DFT results

compound, symmetry, system, theory, remark, result
Rb3TiF6, P-1, -, r2SCAN+U, -, site moments (Ti) 0.72 μB
C16H12N2NiO5, P-1, -, r2SCAN+rVV10, -, energy above hull 184 meV/atom; cohesive energy 5.31 eV/atom; density 1.70 g/cm³
silver tetracyanoborate (AgBC4N4), P-43m, -, DFT-r2SCAN, -, static permittivity 3.1
Zn4Co3Fe, P4/mmm, -, DFT-r2SCAN, -, density of states within about 0.2 eV of the Fermi level 0.401 states/eV per atom; spin polarisation near the Fermi level -32.73 %; largest spin moment on one atom 2.648 μB
GaNi2Mg3, Fd-3m, -, DFT-r2SCAN, -, absorption of a small sphere in water (400 to 700 nm) 14 μm²/μm³; absorption of a small sphere in water (700 to 1350 nm) 4.5 μm²/μm³
CdTlPS4, P21/m, -, r2SCAN+rVV10, -, mean Bader charge (Tl) 0.70 e; mean Bader charge (Cd) 1.06 e; mean Bader charge (P) 1.56 e; mean Bader charge (S) -0.83 e
InZn2Zr2, Cmmm, -, DFT-r2SCAN, -, permittivity at 633 nm (ε1) 2.7; permittivity at 633 nm (ε2) 20
CoErB4, Pbam, -, DFT-r2SCAN, -, volume 9.3 Å³/atom
BiAgCa2, P4/mmm, -, r2SCAN+rVV10, -, reflectance (450 nm) 45 %; reflectance (550 nm) 43 %; reflectance (633 nm) 46 %; reflectance (650 nm) 48 %
AlInN2(010) [wurtzite (10-10)] with a VB2(10-11) overlayer, -, -, r2SCAN+rVV10 with HSE06 band edges, this method failed a lab check: a barrier's change between two metals on one substrate, electron barrier 0.42 eV; hole barrier 2.10 eV
IrRu3Y2, P63/mmc, "(10-11) surface plane, terminated by a half layer of Ir over YRu", DFT-r2SCAN, -, surface energy 2.09 J/m2
Cu2SrGeSe4, Ama2, "Li dopant on a Sr site, at the chemical potential limit most favorable to the defect", r2SCAN with HSE06 band edges, -, formation energy with Fermi level in mid gap 0.54 eV
IrMn2Te6, P-31m, -, r2SCAN+rVV10, -, states at Fermi level with spin-orbit coupling 0.25 per eV per atom
Ta3Bi7O18, P1, "Sn dopant on a Bi site, Wyckoff site 1a, x = 0.9, y = 0.7, z = 0.41", r2SCAN with HSE06 band edges, -, transition level above valence band (+1/-1) 1.67 eV; transition level below conduction band (+1/-1) 2.00 eV
NpSn2S4, Cmmm, -, r2SCAN+rVV10, -, "sizes of spin moments (with spin-orbit coupling, Np) 2.82 μB"
Hf3SSe2Te3, P3m1, -4.5% biaxial strain in the (0001) plane, rVV10, -, volume 26.1 Å³/atom
Au2Mg, C2/m, -, DFT-r2SCAN, -, colour CIELAB (L*) 90; colour CIELAB (a*) -2; colour CIELAB (b*) 3; colour CIELAB (C*) 3
La2YScS4, P2/m, -, DFT-r2SCAN, -, volume 22.3 Å³/atom
ZnS, P63mc, -, DFT-r2SCAN, -, vibrational free energy (50 K) 39 meV/atom; vibrational free energy (100 K) 36 meV/atom; vibrational free energy (200 K) 20 meV/atom; vibrational free energy (298 K) -6 meV/atom; vibrational free energy (600 K) -126 meV/atom; vibrational free energy (1000 K) -344 meV/atom
YNiPt, Imma, -, DFT-r2SCAN, -, resistivity times mean free path along worst axis 20.1 ×10⁻¹⁶ Ω m²
RhFe2V, P4/mmm, -, DFT-r2SCAN, -, "electrons per atom (filled shells, V 3d) 3.8; band centre from the Fermi level (filled shells, V 3d) -2.24 eV; electrons per atom (filled shells, Fe 3d) 6.7; band centre from the Fermi level (filled shells, Fe 3d) -2.84 eV; electrons per atom (filled shells, Rh 4d) 8.4; band centre from the Fermi level (filled shells, Rh 4d) -3.13 eV"
C16H20Cu2MgN2O22, P-1, -, r2SCAN+rVV10, -, volume 9.0 Å³/atom
Sn16Ti7SeO48, Cmmm, -, DFT-HSE06, -, energy of formation -2.02 eV/atom
lutetium stannate (Lu2Sn2O7), Fd-3m, -, DFT-r2SCAN, -, bulk modulus 192 GPa
TiZrBr4, Cm, -, r2SCAN+U+rVV10, -, net moment 0.00 μB/atom
PtSrSi2, R-3m, -, DFT-r2SCAN, -, unscreened plasma energy of free electrons 4.60 eV; least unscreened plasma energy over polarisations 3.29 eV; lowest plasmon 15.39 eV; plasmonic quality −ε1/ε2 at 633 nm 0.04; sunlight absorbed by an opaque piece 52 %; daylight through a 10 nm film 44 %
Ga2Sc4O, I4/mmm, -, DFT-r2SCAN, -, reflectance (450 nm) 46 %; reflectance (550 nm) 48 %; reflectance (633 nm) 49 %; reflectance (650 nm) 49 %
W2Ru2GeSi7, P4mm, -, DFT-PBEsol, -, bulk modulus 217 GPa
Sn2GaPd8, Immm, -, DFT-r2SCAN, -, plasma frequency 4.85 eV; rms Fermi velocity 7.00 ×10⁵ m/s; resistivity times mean free path 15.2 ×10⁻¹⁶ Ω m²; lowest plasma frequency 4.62 eV; highest plasma frequency 5.21 eV; resistivity times mean free path along best axis 13.2 ×10⁻¹⁶ Ω m²
InTe(100)/Sr3GeO(010) interface, -, -, r2SCAN+rVV10, -, shortest distance across 2.19 Å; interface dipole 2.26 eV
Zn11Mg3, Immm, -, DFT-r2SCAN, -, width of hyperbolic range 0.00 eV; mean interband ε2 from 800 to 2500 nm 57
Ni6B5, Pnma, "(1 0 0) surface plane, slab: large", DFT-r2SCAN, -, adsorption energy of N by r2SCAN -0.82 eV; adsorption energy of O by r2SCAN -0.63 eV; adsorption energy of N less that of O by r2SCAN -0.18 eV